Computed values

| Crystal | Space group | System | Method | Result |
|---|---|---|---|---|
| SrMg2FeH8 | P-3m1 | - | r2SCAN | √⟨u²⟩ per Cartesian component for Sr at 0 K 0.043 Å; √⟨u²⟩ per Cartesian component for Mg at 0 K 0.056 Å; √⟨u²⟩ per Cartesian component for Fe at 0 K 0.039 Å; √⟨u²⟩ per Cartesian component for H at 0 K 0.138 Å |
| In₂GeSiO₇ | Cm | neutral Si-on-Ge antisite defect, 44-atom host supercell | optPBE-vdW | theoretical width of the largest electronic gap close to E_F 2.608 eV; theoretical energy gap between occupied and unoccupied states 2.608 eV |